First-principles data

1. melt-quenched amorphous Fe55Co20Y5B20 (at.%): r²SCAN (remark: a learned potential made the glass) isochoric specific heat capacity from harmonic phonons at 500 K 0.477 J/g·K, isochoric specific heat capacity from harmonic phonons at 600 K 0.485 J/g·K
2. glassy (Nb2O5)0.67(La2O3)0.33: r²SCAN+rVV10 (remark: a learned potential made the glass) isochoric specific heat capacity from harmonic phonons at 500 K 0.495 J/g·K, isochoric specific heat capacity from harmonic phonons at 600 K 0.511 J/g·K
3. glassy (SiO2)0.844(La2O3)0.156: r²SCAN+rVV10 (remark: a learned potential made the glass) isochoric specific heat capacity from harmonic phonons at 100 K 0.217 J/g·K, isochoric specific heat capacity from harmonic phonons at 150 K 0.321 J/g·K, isochoric specific heat capacity from harmonic phonons at 200 K 0.403 J/g·K, isochoric specific heat capacity from harmonic phonons at 250 K 0.471 J/g·K, isochoric specific heat capacity from harmonic phonons at 300 K 0.526 J/g·K, isochoric specific heat capacity from harmonic phonons at 400 K 0.608 J/g·K
4. melt-quenched amorphous W63Ti19Al18 (at.%): r²SCAN (remark: a learned potential made the glass; some cells are partly ordered) isochoric specific heat capacity from harmonic phonons at 100 K 0.117 J/g·K, isochoric specific heat capacity from harmonic phonons at 150 K 0.148 J/g·K, isochoric specific heat capacity from harmonic phonons at 200 K 0.164 J/g·K, isochoric specific heat capacity from harmonic phonons at 250 K 0.173 J/g·K, isochoric specific heat capacity from harmonic phonons at 300 K 0.178 J/g·K, isochoric specific heat capacity from harmonic phonons at 400 K 0.184 J/g·K